DFT results

r²SCAN+rVV10 with HSE06 band edges predicts that a NiS(11-20) [R3m] contact on CuGaTe2(110) [I-42d] (remark: this method failed a lab check: a barrier's change between two metals on one substrate) has a φ_Bn of 0.93 eV and a φ_Bp of 0.27 eV.